First-principles data

Sr4Ca4Mg (I4/mmm) was studied in r2SCAN, where its plasma frequency ω_p equals 2.94 eV, its root-mean-square Fermi velocity equals 3.41 ×10⁵ m/s, its resistivity–mean free path product (ρλ) equals 21.2 ×10⁻¹⁶ Ω m², its lowest plasma frequency ω_p equals 2.86 eV, its largest intraband plasma frequency equals 3.11 eV and its product of resistivity and electron mean free path along the most favourable axis equals 18.4 ×10⁻¹⁶ Ω m².
CoNiZn4 (Cmmm) was studied in r2SCAN, where its plasma frequency ω_p equals 3.94 eV, its root-mean-square Fermi velocity equals 4.54 ×10⁵ m/s, its resistivity–mean free path product (ρλ) equals 15.9 ×10⁻¹⁶ Ω m², its lowest plasma frequency ω_p equals 2.85 eV, its largest intraband plasma frequency equals 4.56 eV and its product of resistivity and electron mean free path along the most favourable axis equals 12.6 ×10⁻¹⁶ Ω m².
Within r2SCAN, Ni2FeGa (Fm-3m) is found to have a plasma frequency ω_p of 6.45 eV, a root-mean-square Fermi velocity of 4.38 ×10⁵ m/s, a resistivity–mean free path product (ρλ) of 6.89 ×10⁻¹⁶ Ω m² and a degree of transport spin polarisation of 64 %.
Pd8PtBi2 (Immm) was studied in r2SCAN, where its plasma frequency ω_p equals 3.56 eV, its root-mean-square Fermi velocity equals 3.60 ×10⁵ m/s, its resistivity–mean free path product (ρλ) equals 15.9 ×10⁻¹⁶ Ω m², its lowest plasma frequency ω_p equals 3.30 eV, its largest intraband plasma frequency equals 3.86 eV and its product of resistivity and electron mean free path along the most favourable axis equals 13.5 ×10⁻¹⁶ Ω m².
Within r²SCAN+rVV10, Y2ScZrSb4 (P2/m) is found to have a plasma frequency ω_p of 3.61 eV, a root-mean-square Fermi velocity of 6.85 ×10⁵ m/s, a resistivity–mean free path product (ρλ) of 26.2 ×10⁻¹⁶ Ω m², a lowest plasma frequency ω_p of 3.51 eV, a largest intraband plasma frequency of 3.69 eV and a product of resistivity and electron mean free path along the most favourable axis of 25.3 ×10⁻¹⁶ Ω m².
Within r2SCAN, Mg8Au (I4/mmm) is found to have a plasma frequency ω_p of 6.67 eV, a root-mean-square Fermi velocity of 10.1 ×10⁵ m/s, a resistivity–mean free path product (ρλ) of 11.7 ×10⁻¹⁶ Ω m², a lowest plasma frequency ω_p of 6.31 eV, a largest intraband plasma frequency of 7.34 eV and a product of resistivity and electron mean free path along the most favourable axis of 10.2 ×10⁻¹⁶ Ω m².
MnPt3 (I4/mmm) was studied in r2SCAN, where its plasma frequency ω_p equals 4.10 eV, its root-mean-square Fermi velocity equals 3.00 ×10⁵ m/s, its resistivity–mean free path product (ρλ) equals 10.2 ×10⁻¹⁶ Ω m², its lowest plasma frequency ω_p equals 3.57 eV, its largest intraband plasma frequency equals 4.35 eV and its product of resistivity and electron mean free path along the most favourable axis equals 9.17 ×10⁻¹⁶ Ω m².
Within r2SCAN, RhCu3Al6 (P3m1) is found to have a plasma frequency ω_p of 5.19 eV, a root-mean-square Fermi velocity of 9.94 ×10⁵ m/s, a resistivity–mean free path product (ρλ) of 18.4 ×10⁻¹⁶ Ω m², a lowest plasma frequency ω_p of 3.07 eV, a largest intraband plasma frequency of 5.98 eV and a product of resistivity and electron mean free path along the most favourable axis of 13.9 ×10⁻¹⁶ Ω m².
SrAg2ZnSn (Imm2) was studied in r2SCAN, where its plasma frequency ω_p equals 4.88 eV, its root-mean-square Fermi velocity equals 8.37 ×10⁵ m/s, its resistivity–mean free path product (ρλ) equals 18.1 ×10⁻¹⁶ Ω m², its lowest plasma frequency ω_p equals 4.37 eV, its largest intraband plasma frequency equals 5.25 eV and its product of resistivity and electron mean free path along the most favourable axis equals 15.8 ×10⁻¹⁶ Ω m².
La2Ni2Ge2C (C2/m) was studied in r2SCAN, where its plasma frequency ω_p equals 3.24 eV, its root-mean-square Fermi velocity equals 3.44 ×10⁵ m/s, its resistivity–mean free path product (ρλ) equals 18.1 ×10⁻¹⁶ Ω m², its lowest plasma frequency ω_p equals 2.60 eV, its largest intraband plasma frequency equals 3.85 eV and its product of resistivity and electron mean free path along the most favourable axis equals 14.5 ×10⁻¹⁶ Ω m².
LaNiCuAl2 (P4/nmm) was studied in r2SCAN, where its plasma frequency ω_p equals 4.30 eV, its root-mean-square Fermi velocity equals 3.95 ×10⁵ m/s, its resistivity–mean free path product (ρλ) equals 11.3 ×10⁻¹⁶ Ω m², its lowest plasma frequency ω_p equals 3.01 eV, its largest intraband plasma frequency equals 4.81 eV and its product of resistivity and electron mean free path along the most favourable axis equals 8.77 ×10⁻¹⁶ Ω m².
Within r2SCAN, Rh2NiSi (Fm-3m) is found to have a plasma frequency ω_p of 1.90 eV, a root-mean-square Fermi velocity of 1.77 ×10⁵ m/s and a resistivity–mean free path product (ρλ) of 27.9 ×10⁻¹⁶ Ω m².
LaAg5Al2 (Immm) was studied in r2SCAN, where its plasma frequency ω_p equals 5.01 eV, its root-mean-square Fermi velocity equals 6.78 ×10⁵ m/s, its resistivity–mean free path product (ρλ) equals 14.0 ×10⁻¹⁶ Ω m², its lowest plasma frequency ω_p equals 4.48 eV, its largest intraband plasma frequency equals 5.76 eV and its product of resistivity and electron mean free path along the most favourable axis equals 10.8 ×10⁻¹⁶ Ω m².
Within r2SCAN, La8Ag2Sn (C2/m) is found to have a plasma frequency ω_p of 2.45 eV, a root-mean-square Fermi velocity of 2.66 ×10⁵ m/s, a resistivity–mean free path product (ρλ) of 23.2 ×10⁻¹⁶ Ω m², a lowest plasma frequency ω_p of 1.95 eV, a largest intraband plasma frequency of 2.81 eV and a product of resistivity and electron mean free path along the most favourable axis of 17.5 ×10⁻¹⁶ Ω m².
Within r²SCAN+rVV10, InTaSe4 (C2/m) is found to have a plasma frequency ω_p of 0.45 eV, a root-mean-square Fermi velocity of 2.82 ×10⁵ m/s, a resistivity–mean free path product (ρλ) of 761 ×10⁻¹⁶ Ω m², a lowest plasma frequency ω_p of 0.17 eV, a largest intraband plasma frequency of 0.71 eV and a product of resistivity and electron mean free path along the most favourable axis of 326 ×10⁻¹⁶ Ω m².
Within r2SCAN, V5Ru6Ir (Immm) is found to have a plasma frequency ω_p of 3.24 eV, a root-mean-square Fermi velocity of 2.76 ×10⁵ m/s, a resistivity–mean free path product (ρλ) of 15.2 ×10⁻¹⁶ Ω m², a lowest plasma frequency ω_p of 2.57 eV, a largest intraband plasma frequency of 3.83 eV and a product of resistivity and electron mean free path along the most favourable axis of 11.0 ×10⁻¹⁶ Ω m².
ScTi3 (Pmmn) was studied in r2SCAN, where its plasma frequency ω_p equals 2.61 eV, its root-mean-square Fermi velocity equals 2.38 ×10⁵ m/s, its resistivity–mean free path product (ρλ) equals 18.4 ×10⁻¹⁶ Ω m², its lowest plasma frequency ω_p equals 2.38 eV, its largest intraband plasma frequency equals 2.76 eV and its product of resistivity and electron mean free path along the most favourable axis equals 17.7 ×10⁻¹⁶ Ω m².
Mg6Zn7 (R-3m) was studied in r2SCAN, where its plasma frequency ω_p equals 6.11 eV, its root-mean-square Fermi velocity equals 9.46 ×10⁵ m/s, its resistivity–mean free path product (ρλ) equals 12.9 ×10⁻¹⁶ Ω m², its lowest plasma frequency ω_p equals 5.73 eV, its largest intraband plasma frequency equals 6.81 eV and its product of resistivity and electron mean free path along the most favourable axis equals 10.8 ×10⁻¹⁶ Ω m².
KIr2As2 (I4/mmm) was studied in r2SCAN, where its plasma frequency ω_p equals 3.43 eV, its root-mean-square Fermi velocity equals 6.21 ×10⁵ m/s, its resistivity–mean free path product (ρλ) equals 26.3 ×10⁻¹⁶ Ω m², its lowest plasma frequency ω_p equals 1.68 eV, its largest intraband plasma frequency equals 4.02 eV and its product of resistivity and electron mean free path along the most favourable axis equals 19.1 ×10⁻¹⁶ Ω m².
Within r2SCAN, Mg3Au4Ga2 (C2/m) is found to have a plasma frequency ω_p of 6.63 eV, a root-mean-square Fermi velocity of 10.7 ×10⁵ m/s, a resistivity–mean free path product (ρλ) of 12.5 ×10⁻¹⁶ Ω m², a lowest plasma frequency ω_p of 6.38 eV, a largest intraband plasma frequency of 6.90 eV and a product of resistivity and electron mean free path along the most favourable axis of 11.9 ×10⁻¹⁶ Ω m².
Within r2SCAN, Hf2MoCo (P4/mmm) is found to have a plasma frequency ω_p of 4.51 eV, a root-mean-square Fermi velocity of 4.13 ×10⁵ m/s, a resistivity–mean free path product (ρλ) of 11.1 ×10⁻¹⁶ Ω m², a lowest plasma frequency ω_p of 4.03 eV, a largest intraband plasma frequency of 5.34 eV and a product of resistivity and electron mean free path along the most favourable axis of 8.15 ×10⁻¹⁶ Ω m².
LaRhBr (R-3m) was studied in r²SCAN+rVV10, where its plasma frequency ω_p equals 0.26 eV, its root-mean-square Fermi velocity equals 1.70 ×10⁵ m/s, its lowest plasma frequency ω_p equals 0.22 eV and its largest intraband plasma frequency equals 0.27 eV.
Within r2SCAN, LaNiZn4 (P-6m2) is found to have a plasma frequency ω_p of 4.68 eV, a root-mean-square Fermi velocity of 5.22 ×10⁵ m/s, a resistivity–mean free path product (ρλ) of 12.4 ×10⁻¹⁶ Ω m², a lowest plasma frequency ω_p of 4.42 eV, a largest intraband plasma frequency of 5.17 eV and a product of resistivity and electron mean free path along the most favourable axis of 10.6 ×10⁻¹⁶ Ω m².
Within r2SCAN, La3Ga2Ge3 (Cmcm) is found to have a plasma frequency ω_p of 2.87 eV, a root-mean-square Fermi velocity of 5.00 ×10⁵ m/s, a resistivity–mean free path product (ρλ) of 30.6 ×10⁻¹⁶ Ω m², a lowest plasma frequency ω_p of 2.59 eV, a largest intraband plasma frequency of 3.27 eV and a product of resistivity and electron mean free path along the most favourable axis of 24.0 ×10⁻¹⁶ Ω m².
Within r2SCAN, SrMgZn2In2 (P-3m1) is found to have a plasma frequency ω_p of 4.81 eV, a root-mean-square Fermi velocity of 8.09 ×10⁵ m/s, a resistivity–mean free path product (ρλ) of 18.2 ×10⁻¹⁶ Ω m², a lowest plasma frequency ω_p of 4.45 eV, a largest intraband plasma frequency of 4.98 eV and a product of resistivity and electron mean free path along the most favourable axis of 17.1 ×10⁻¹⁶ Ω m².
MoFe4Pt5 (P4/mmm) was studied in r2SCAN, where its plasma frequency ω_p equals 4.82 eV, its root-mean-square Fermi velocity equals 4.66 ×10⁵ m/s, its resistivity–mean free path product (ρλ) equals 10.7 ×10⁻¹⁶ Ω m², its lowest plasma frequency ω_p equals 2.44 eV, its largest intraband plasma frequency equals 5.65 eV and its product of resistivity and electron mean free path along the most favourable axis equals 7.76 ×10⁻¹⁶ Ω m².
Within r2SCAN, Ba3GaSb2O9 (P-3m1) is found to have a plasma frequency ω_p of 2.91 eV, a root-mean-square Fermi velocity of 9.50 ×10⁵ m/s, a resistivity–mean free path product (ρλ) of 55.2 ×10⁻¹⁶ Ω m², a lowest plasma frequency ω_p of 1.85 eV, a largest intraband plasma frequency of 3.31 eV and a product of resistivity and electron mean free path along the most favourable axis of 42.6 ×10⁻¹⁶ Ω m².
Hf2TaSn (P4/mmm) was studied in r2SCAN, where its plasma frequency ω_p equals 3.92 eV, its root-mean-square Fermi velocity equals 4.69 ×10⁵ m/s and its resistivity–mean free path product (ρλ) equals 15.5 ×10⁻¹⁶ Ω m².
W4Ir5Ga (P4/mmm) was studied in r2SCAN, where its plasma frequency ω_p equals 6.19 eV, its root-mean-square Fermi velocity equals 7.76 ×10⁵ m/s, its resistivity–mean free path product (ρλ) equals 10.5 ×10⁻¹⁶ Ω m², its lowest plasma frequency ω_p equals 4.74 eV, its largest intraband plasma frequency equals 6.80 eV and its product of resistivity and electron mean free path along the most favourable axis equals 8.66 ×10⁻¹⁶ Ω m².
Y5Zn2Bi (I4/mcm) was studied in r2SCAN, where its plasma frequency ω_p equals 1.75 eV, its root-mean-square Fermi velocity equals 2.24 ×10⁵ m/s, its resistivity–mean free path product (ρλ) equals 39.9 ×10⁻¹⁶ Ω m², its lowest plasma frequency ω_p equals 1.67 eV, its largest intraband plasma frequency equals 1.89 eV and its product of resistivity and electron mean free path along the most favourable axis equals 35.9 ×10⁻¹⁶ Ω m².
Within r2SCAN, ScAg7Zn5 (Imm2) is found to have a plasma frequency ω_p of 4.97 eV, a root-mean-square Fermi velocity of 6.25 ×10⁵ m/s, a resistivity–mean free path product (ρλ) of 13.4 ×10⁻¹⁶ Ω m², a lowest plasma frequency ω_p of 4.60 eV, a largest intraband plasma frequency of 5.46 eV and a product of resistivity and electron mean free path along the most favourable axis of 11.6 ×10⁻¹⁶ Ω m².
Within r²SCAN+U, CuCr2PuO8 (Cmmm) is found to have a plasma frequency ω_p of 0.96 eV, a root-mean-square Fermi velocity of 1.03 ×10⁵ m/s, a resistivity–mean free path product (ρλ) of 60.0 ×10⁻¹⁶ Ω m², a lowest plasma frequency ω_p of 0.78 eV, a largest intraband plasma frequency of 1.20 eV and a product of resistivity and electron mean free path along the most favourable axis of 41.5 ×10⁻¹⁶ Ω m².